DFT results

| Formula | Symmetry | Theory | Result |
|---|---|---|---|
| monoclinic CTaTi | Cm, No. 8 | PET-OMat-S (machine-learned potential) | volume of the conventional unit cell 243.3 Å³; number of formula units Z 6 |
| inverse Heusler CoFe<sub>2</sub>Ga | - | HSE06 | volume of the conventional unit cell 207.0 Å³; number of formula units Z 4 |
| cubic B<sub>6</sub>Nd | Pm-3m, No. 221 | r2SCAN | volume of the conventional unit cell (7 atoms) 70.72 Å³; volume per atom 10.10 Å³ |
| anatase HfO<sub>2</sub> | I4<sub>1</sub>/amd, No. 141 | PBEsol | volume of the conventional unit cell (12 atoms) 165.1 Å³ |